1. CrTiF5 (space group Immm, #71): r2SCAN meta-GGA ΔHf -3.19 eV/atom
2. Sc6Cu2Ga (space group Immm, #71): r2SCAN meta-GGA ΔHf -0.28 eV/atom
3. Ag2ZnP2O7 (space group P4_2/mnm, #136): r2SCAN meta-GGA shortest P–O distance 1.51 Å, shortest Zn–O distance 1.94 Å, shortest Ag–O distance 2.37 Å
4. SbH3 (space group Ama2, #40): HSE06+BSE ground-state direct-exciton binding energy 0.533 eV, lowest bright exciton energy 3.501 eV, refractive index n at 589 nm with electron-hole interaction 2.340
5. ordered GeSe0.875S0.125 (space group P-1, #2), neutral selenium vacancy (VSe), Wyckoff 2i, x = 0.36, y = 0.34, z = 0.35, selenium-rich growth: r2SCAN+rVV10 ΔEf without atomic relaxation 2.88 eV, net magnetic moment change Δμ 0.0 μ_B
6. K3NbSe4 (space group Pnma), Ti on Nb's site, in the growth that favours it most: r2SCAN+rVV10 with HSE06 band edges (remark: further charges may be stable) energy of defect formation with the Fermi level at the gap centre -0.02 eV
7. KNaCd3O4 (space group Cm, #8): r2SCAN meta-GGA average volume per atom 16.7 A^3/atom
8. CuZn/ZnO(10-10) interface: r2SCAN meta-GGA γ_int 1.01 J m⁻²
9. Ac2Hf2O7 (space group Fd-3m): HSE06 hybrid DFT calculated Eg (direct) 5.95 eV, crystallographic density Dx 9.33 g cm⁻³, decomposition energy (negative if stable) -52 meV per atom
10. Zn3GaRhO6 (space group R3m, #160): r2SCAN meta-GGA largest electro-optic tensor element rij 0.75 pm/V, largest EO figure of merit n³r 8.41 pm/V, maximum electro-optic figure of merit n³r/ε (ε along the field) 0.84 pm/V
11. HgMnIO6 (space group C2, #5): r2SCAN meta-GGA product of resistivity and electron mean free path along the least favourable axis 297 ×10⁻¹⁶ Ω m²
12. FrNbOBr4 (space group C2, #5): r2SCAN meta-GGA electronic band gap at the r2SCAN level without SOC 2.12 eV
13. V2B3(010) [Cmcm]/4H SiC(10-10): r2SCAN+rVV10 shortest interatomic distance across the interface 1.67 Å, potential step due to the interface dipole -0.51 eV
14. AlSiCN (space group P3m1, #156): HSE06+BSE refractive index n at 589 nm with electron-hole interaction 2.494
15. Hf2ZrPdCu2Al3 (space group Amm2, #38): r2SCAN meta-GGA DOS at EF 0.39 per eV per atom
16. Zr3Au2Ga4 (space group C2/m, #12): r2SCAN meta-GGA Im ε_inter at ħω = 0.5 eV 43, Im ε_inter at ħω = 0.75 eV 33, Im ε_inter at ħω = 1 eV 25, Im ε_inter at ħω = 1.25 eV 23, Im ε_inter at ħω = 1.5 eV 25, Im ε_inter at ħω = 2 eV 20
17. Y3Ni/a-HfO2 stack: r2SCAN with HSE06 band edges (remark: a learned potential made the glass; doubtful) Schottky barrier Φp 4.563 eV
18. germanium-silicon-tellurium-selenium glass (34 at.% Ge, 19 at.% Si, 9.4 at.% Te and 37.6 at.% Se): a learned potential dens. 4.163 g cm⁻³, number density 34.957 atoms/nm³, mean coordination number ⟨r⟩ 3.064
19. tetragonal YC2 (space group I4/mmm), +2% uniaxial strain along [110], other dimensions held: r2SCAN meta-GGA N(E) within ~0.2 eV of EF 0.249 states/eV per atom, Fermi-surface average of vF 9.457 10⁵ m/s, energy relative to the unstrained structure 3.589 meV per atom, uniaxial stress (tension positive) 3.960 GPa
20. Mo2ReSSe5 (space group Cm, #8), nanosheet, N = 2 layers: rVV10 cleavage energy 0.53 J m⁻²
21. BiTeSe4 (space group P2/m, #10), nanosheet, N = 2 layers: HSE06+D3(BJ) calculated band-gap energy 0.00 eV
22. C12H13NO4 (space group P-1, #2): r2SCAN+rVV10 electron density-of-states effective mass 2.5 m0, electron effective density of states (Nc) at 300 K 1e+20 cm⁻³, E_CB2 − E_CB1 0.17 eV, hole effective mass 3.7 m0, DOS effective mass m*_DOS (holes) 5.5 m0, VB effective density of states at 300 K 3.2e+20 cm⁻³
23. Cd2SiGePAs3 (space group P1): PET-OMat-S (machine-learned potential) lowest zone-center optical phonon frequency (negative if imaginary) 48.45 cm^-1
24. Hf4Sb5Te3 (space group Pmm2): r2SCAN meta-GGA average volume per atom 25.2 A^3/atom
25. La2Y4Ge3O2 (space group I4/mmm, #139): r2SCAN meta-GGA occupation n_4s per Ge atom 1.4, occupied Ge 4s band centre relative to EF -8.21 eV, occupation n_4p per Ge atom 3.2, occupied Ge 4p band centre relative to EF -1.96 eV, occupation n_2p per O atom 4.9, occupied O 2p band centre relative to EF -5.65 eV
26. Co3MnO8 (space group R-3m, #166): r2SCAN+U+rVV10 vibrational free energy at 50 K 84 meV per atom, vibrational free energy at 100 K 83 meV per atom, vibrational free energy at 200 K 78 meV per atom, vibrational free energy at 298 K 67 meV per atom, vibrational free energy at 600 K 3 meV per atom, vibrational free energy at 1000 K -136 meV per atom
27. TiGe2O6 (space group C2/c): r2SCAN's bands fitted to HSE06's (with spin-orbit coupling) Eg of the adopted band structure in HSE06 with spin-orbit interaction 5.13 eV
28. BaLaCu2As2 (space group P-3m1): r2SCAN meta-GGA occupation n_5p per Ba atom 6.0, occupied Ba 5p band centre relative to EF -14.22 eV, occupation n_5d per La atom 2.3, occupied La 5d band centre relative to EF -2.64 eV, occupation n_4f per La atom 0.2, occupied La 4f band centre relative to EF -2.36 eV
29. Y2Ni6B (space group R-3m, #166): r2SCAN meta-GGA shortest Ni–B distance 2.04 Å, shortest Y–Ni distance 2.70 Å
30. HfNb15 (space group Pm-3m, #221): r2SCAN meta-GGA phonon energy at which the cumulative resistivity at 77 K reaches 50% of its total 11 meV
31. Li3BaSr2BiSb2 (space group Amm2, #38): r2SCAN+rVV10 effective mass of electrons 0.36 m0
32. V3O4 (space group I41md): r2SCAN+U ΔE = E(FM) − E(lowest order, noncollinear included) 68 meV per magnetic atom